DFT results

r2SCAN+U run on orthorhombic CuCr2PuO8 (No. 65) finished: energy above the hull (EAH) = 99 meV atom⁻¹, total density of states (TDOS) at EF = 0.38 per eV per atom, band-structure Sommerfeld coefficient γ_band = 10.8 mJ/(mol K²), ρ_calc = 6.88 g/cm^3, energy of formation including the spin-orbit interaction = -2.062 eV per atom
r²SCAN run on tetragonal La2MgNi3Ge4 (No. 115) finished: energy above the hull (EAH) = 33 meV atom⁻¹, E_coh = 4.58 eV per atom, total density of states (TDOS) at EF = 0.45 per eV per atom, band-structure Sommerfeld coefficient γ_band = 10.7 mJ/(mol K²), ρ_calc = 7.02 g/cm^3
r²SCAN run on cubic Ti4Ru7Ge6 (No. 229) finished: energy above the hull (EAH) = 162 meV atom⁻¹, E_coh = 5.57 eV per atom, total density of states (TDOS) at EF = 0.10 per eV per atom, band-structure Sommerfeld coefficient γ_band = 4.1 mJ/(mol K²), ρ_calc = 8.80 g/cm^3
r²SCAN run on Li2Eu5O8 (C2/m) finished: energy above the hull (EAH) = 14 meV atom⁻¹, E_coh = 5.36 eV per atom, total density of states (TDOS) at EF = 0.97 per eV per atom, band-structure Sommerfeld coefficient γ_band = 34.2 mJ/(mol K²), ρ_calc = 7.59 g/cm^3
r²SCAN run on tetragonal MnNi5S (No. 123) finished: energy above the hull (EAH) = 100 meV atom⁻¹, E_coh = 4.43 eV per atom, total density of states (TDOS) at EF = 0.40 per eV per atom, band-structure Sommerfeld coefficient γ_band = 6.65 mJ/(mol K²), ρ_calc = 7.85 g/cm^3
r²SCAN run on orthorhombic MgRh6Al5 (No. 71) finished: energy above the hull (EAH) = 0.0 meV atom⁻¹, E_coh = 5.47 eV per atom, total density of states (TDOS) at EF = 0.13 per eV per atom, band-structure Sommerfeld coefficient γ_band = 3.8 mJ/(mol K²), ρ_calc = 8.04 g/cm^3
r²SCAN run on tetragonal DyRh2Ge2 (No. 139) finished: energy above the hull (EAH) = 0.0 meV atom⁻¹, total density of states (TDOS) at EF = 0.48 per eV per atom, band-structure Sommerfeld coefficient γ_band = 5.65 mJ/(mol K²), ρ_calc = 9.85 g/cm^3
r²SCAN run on monoclinic LaNi2In2 (No. 12) finished: energy above the hull (EAH) = 0.0 meV atom⁻¹, E_coh = 4.06 eV per atom, total density of states (TDOS) at EF = 0.56 per eV per atom, band-structure Sommerfeld coefficient γ_band = 6.60 mJ/(mol K²), ρ_calc = 7.86 g/cm^3
r²SCAN run on Y4SbPS2 (P2/m) finished: energy above the hull (EAH) = 65 meV atom⁻¹, E_coh = 5.47 eV per atom, total density of states (TDOS) at EF = 0.35 per eV per atom, band-structure Sommerfeld coefficient γ_band = 6.56 mJ/(mol K²), ρ_calc = 5.00 g/cm^3, energy of formation including the spin-orbit interaction = -1.931 eV per atom
r²SCAN run on monoclinic Sc2AgAuSn2 (No. 6) finished: energy above the hull (EAH) = 13 meV atom⁻¹, E_coh = 4.14 eV per atom, total density of states (TDOS) at EF = 0.05 per eV per atom, band-structure Sommerfeld coefficient γ_band = 0.78 mJ/(mol K²), ρ_calc = 7.74 g/cm^3, energy of formation including the spin-orbit interaction = -0.679 eV per atom
r²SCAN run on monoclinic Ag2CuF6 (No. 14) finished: energy above the hull (EAH) = 47 meV atom⁻¹, E_coh = 3.12 eV per atom, total density of states (TDOS) at EF = 0.17 per eV per atom, band-structure Sommerfeld coefficient γ_band = 3.69 mJ/(mol K²), ρ_calc = 5.08 g/cm^3
r²SCAN run on La2TiPd3As4 (P-4m2) finished: energy above the hull (EAH) = 111 meV atom⁻¹, E_coh = 4.66 eV per atom, total density of states (TDOS) at EF = 0.43 per eV per atom, band-structure Sommerfeld coefficient γ_band = 10.2 mJ/(mol K²), ρ_calc = 7.82 g/cm^3
r²SCAN run on SrRhPdGa2 (I-4m2) finished: energy above the hull (EAH) = 20 meV atom⁻¹, E_coh = 4.15 eV per atom, total density of states (TDOS) at EF = 0.38 per eV per atom, band-structure Sommerfeld coefficient γ_band = 4.50 mJ/(mol K²), ρ_calc = 7.42 g/cm^3
r²SCAN run on orthorhombic CaCoIr (No. 74) finished: energy above the hull (EAH) = 37 meV atom⁻¹, E_coh = 4.91 eV per atom, total density of states (TDOS) at EF = 0.57 per eV per atom, band-structure Sommerfeld coefficient γ_band = 4.02 mJ/(mol K²), ρ_calc = 9.54 g/cm^3, energy of formation including the spin-orbit interaction = -0.270 eV per atom
r²SCAN run on hexagonal Ti6AlSb2 (No. 189) finished: energy above the hull (EAH) = 45 meV atom⁻¹, E_coh = 4.55 eV per atom, total density of states (TDOS) at EF = 0.35 per eV per atom, band-structure Sommerfeld coefficient γ_band = 7.38 mJ/(mol K²), ρ_calc = 5.61 g/cm^3, energy of formation including the spin-orbit interaction = -0.464 eV per atom
r²SCAN run on rhombohedral NbVC2 (No. 166) finished: energy above the hull (EAH) = 85 meV atom⁻¹, E_coh = 7.12 eV per atom, total density of states (TDOS) at EF = 0.39 per eV per atom, band-structure Sommerfeld coefficient γ_band = 3.72 mJ/(mol K²), ρ_calc = 6.88 g/cm^3
r²SCAN run on orthorhombic Sc3Mg2Hf2 (No. 65) finished: energy above the hull (EAH) = 68 meV atom⁻¹, E_coh = 3.99 eV per atom, total density of states (TDOS) at EF = 0.64 per eV per atom, band-structure Sommerfeld coefficient γ_band = 10.50 mJ/(mol K²), ρ_calc = 5.46 g/cm^3, energy of formation including the spin-orbit interaction = 0.043 eV per atom
r²SCAN run on tetragonal ThCo2As2 (No. 129) finished: energy above the hull (EAH) = 9 meV atom⁻¹, E_coh = 5.00 eV per atom, total density of states (TDOS) at EF = 0.32 per eV per atom, band-structure Sommerfeld coefficient γ_band = 3.75 mJ/(mol K²), ρ_calc = 10.23 g/cm^3, energy of formation including the spin-orbit interaction = -0.769 eV per atom
r²SCAN run on tetragonal Y2Ni4ZnP3 (No. 115) finished: energy above the hull (EAH) = 41 meV atom⁻¹, E_coh = 4.83 eV per atom, total density of states (TDOS) at EF = 0.43 per eV per atom, band-structure Sommerfeld coefficient γ_band = 10.0 mJ/(mol K²), ρ_calc = 6.64 g/cm^3
r²SCAN run on RhPt3B2 (C2/m) finished: energy above the hull (EAH) = 31 meV atom⁻¹, E_coh = 6.11 eV per atom, total density of states (TDOS) at EF = 0.35 per eV per atom, band-structure Sommerfeld coefficient γ_band = 4.86 mJ/(mol K²), ρ_calc = 15.4 g/cm^3, energy of formation including the spin-orbit interaction = -0.272 eV per atom
r²SCAN run on tetragonal ordered Zr2In0.5Ga0.5 (No. 124) finished: energy above the hull (EAH) = 63 meV atom⁻¹, E_coh = 5.05 eV per atom, total density of states (TDOS) at EF = 0.92 per eV per atom, band-structure Sommerfeld coefficient γ_band = 6.48 mJ/(mol K²), ρ_calc = 7.01 g/cm^3
r²SCAN run on tetragonal In5Sn4Bi (No. 123) finished: energy above the hull (EAH) = 130 meV atom⁻¹, E_coh = 2.62 eV per atom, total density of states (TDOS) at EF = 0.49 per eV per atom, band-structure Sommerfeld coefficient γ_band = 11.5 mJ/(mol K²), ρ_calc = 7.65 g/cm^3, energy of formation including the spin-orbit interaction = 0.114 eV per atom
r²SCAN run on NbMnRuSi (F-43m) finished: energy above the hull (EAH) = 129 meV atom⁻¹, E_coh = 5.59 eV per atom, total density of states (TDOS) at EF = 0.06 per eV per atom, band-structure Sommerfeld coefficient γ_band = 0.52 mJ/(mol K²), ρ_calc = 8.65 g/cm^3
r²SCAN run on rhombohedral Ta2Nb5Co6 (No. 166) finished: energy above the hull (EAH) = 48 meV atom⁻¹, E_coh = 5.98 eV per atom, total density of states (TDOS) at EF = 0.90 per eV per atom, band-structure Sommerfeld coefficient γ_band = 27.7 mJ/(mol K²), ρ_calc = 10.51 g/cm^3, energy of formation including the spin-orbit interaction = -0.100 eV per atom